{"formula": "orthorhombic SmRhIn₂", "sg": "No. 63", "xc": "r2SCAN", "plasma frequency [eV]": 4.03, "rms Fermi velocity [×10⁵ m/s]": 5.19, "resistivity times mean free path [×10⁻¹⁶ Ω m²]": 16.3, "lowest plasma frequency [eV]": 3.69, "highest plasma frequency [eV]": 4.37, "resistivity times mean free path along best axis [×10⁻¹⁶ Ω m²]": 13.9}
{"formula": "alpha-GaN", "case": "F-for-N substitution adjacent to a F interstitial", "xc": "HSE06", "remark": "shallow levels aren't counted", "only stable charge [e]": 1}
{"formula": "tetragonal Ba₂Zn₃GaAl₄", "sg": "No. 115", "xc": "r2SCAN", "nearest neighbours (Ga–Al) [Å]": 2.66, "nearest neighbours (Zn–Al) [Å]": 2.66, "nearest neighbours (Ba–Al) [Å]": 3.43}
{"formula": "PdV2S4", "sg": "P-1", "xc": "r2SCAN", "elastic constant (C24) [GPa]": 15.1, "elastic constant (C25) [GPa]": 7.4, "elastic constant (C26) [GPa]": -14.9, "elastic constant (C34) [GPa]": 19.7, "elastic constant (C35) [GPa]": 22.3, "elastic constant (C36) [GPa]": -0.3}
{"formula": "hexagonal YAgGe", "sg": "No. 189", "xc": "r2SCAN", "shear modulus [GPa]": 56.8, "Young's modulus [GPa]": 141, "Poisson ratio": 0.24, "density [g/cm³]": 7.22, "hydrostatic bulk modulus [GPa]": 90.8, "universal anisotropy index": 0.08}
{"formula": "monoclinic YSc₂In₃S₆", "sg": "No. 12", "xc": "r2SCAN", "volume [Å³/atom]": 23.7}
{"formula": "α-KrF₂", "case": "external pressure of 6 GPa", "xc": "r2SCAN+D3(BJ)", "lowest optical phonon at the zone centre (negative if imaginary) [cm⁻¹]": 210.2}
{"formula": "monoclinic Na₂Gd₂MgSi₄O₁₂F₂", "sg": "No. 14", "xc": "r2SCAN", "mean Bader charge (Na) [e]": 0.90, "mean Bader charge (Gd) [e]": 2.25, "mean Bader charge (Mg) [e]": 1.77, "mean Bader charge (Si) [e]": 3.32, "mean Bader charge (O) [e]": -1.64, "mean Bader charge (F) [e]": -0.86}
{"formula": "Pm-3m LaAlO3(110) on Pnma LaGaO3(001)", "xc": "r2SCAN+rVV10", "work of separation [J/m²]": 3.51, "shortest distance across [Å]": 1.90, "interface dipole [eV]": -0.03}
{"formula": "trigonal Ni₂Sn₃", "sg": "No. 164", "xc": "r2SCAN+rVV10", "density of states within about 0.2 eV of the Fermi level [states/eV per atom]": 0.507}
{"formula": "tetragonal Ta₃Co₂", "sg": "No. 139", "xc": "PBEsol+DMFT", "largest lasting moment of a d shell in the paramagnet [μB]": 0.288, "largest instantaneous moment of a d shell [μB]": 1.456, "mass enhancement of the quasiparticles": 1.296}
{"formula": "monoclinic Ag₂Pb₃Bi₇Cu₃S₁₆", "sg": "No. 11", "xc": "r2SCAN", "band centre from the valence band top (filled shells, Bi 6s) [eV]": -10.99, "electrons per atom (filled shells, Bi 6p)": 2.2, "electrons per atom (filled shells, Cu 3d)": 9.7, "band centre from the valence band top (filled shells, Cu 3d) [eV]": -2.14, "electrons per atom (filled shells, S 3p)": 4.7, "band centre from the valence band top (filled shells, S 3p) [eV]": -3.45}